r²SCAN run on niobium molybdenum oxide (NbMo2O6) (P42/mnm) finished: unit cell volume = 207.0 Å³, number of formula units Z = 2
r²SCAN run on Na2N2F (R-3m) finished: cell volume V (hexagonal axes, 15 atoms) = 192.8 Å³, volume per atom = 12.85 Å³
rigid-ion Morse (force field) run on CaSnO3 (P4/mbm) finished: volume of the unit cell (10 atoms) = 125.5 Å³
SevenNet-l3i5 (machine-learned potential) run on potassium tantalum niobium oxide (K2TaNbO6) (I4mm) finished: unit-cell volume (20 atoms) = 267.7 Å³